compound & space group & functional & result \\
\hline
Cs5Ca10Br2Cl2F21 & C2, #5 & DFT (PBEsol) & unit cell volume 2920 Å³; number of formula units Z 4 \\
Eu3CmV4O16 & C222, #21 & r2SCAN meta-GGA & unit cell volume 672.0 Å³; number of atoms in the cell 48; volume per atom 14.00 Å³ \\
Hf3ZrCN2 & R3m, #160 & r2SCAN meta-GGA & unit cell volume (hexagonal axes) 288.5 Å³; number of formula units Z 3 \\
BaMgAg2Au3 & C2, #5 & N12 & volume of the conventional unit cell 294.8 Å³; number of formula units Z 2; volume per atom 21.06 Å³ \\
Fr2Ag2TiTe4 & C222, #21 & PET-MAD-S 1.6+D3(BJ) (machine-learned potential) & unit cell volume 652.0 Å³; number of formula units Z 2 \\
Ta2O5 & Cmmm, #65 & r2SCAN meta-GGA & cell volume (14 atoms) 194.0 Å³ \\
MgSnSi2O7 & C2 & r2SCAN meta-GGA & unit-cell volume 247.5 Å³; number of atoms in the cell 22 \\
hexagonal La2O3 & - & MACE-MPA-0 (machine-learned potential) & unit cell volume (Z = 1) 82.56 Å³; volume per atom 16.51 Å³ \\
CuAuNiGa & F-43m, #216 & DFT (PBE) & unit cell volume (Z = 4) 221.5 Å³ \\
tetragonal perovskite SrSnO3 & - & r2SCAN meta-GGA & unit cell volume 266.3 Å³; number of atoms in the cell 20 \\
YAlSi & Cmcm, #63 & DFT (PBEsol) & unit cell volume 230.0 Å³; number of atoms in the cell 12 \\
MgInAlO4 & R3m, #160 & DFT (PBEsol) & conventional cell volume (hexagonal axes) 235.2 Å³; number of formula units Z 3; volume per atom 11.20 Å³ \\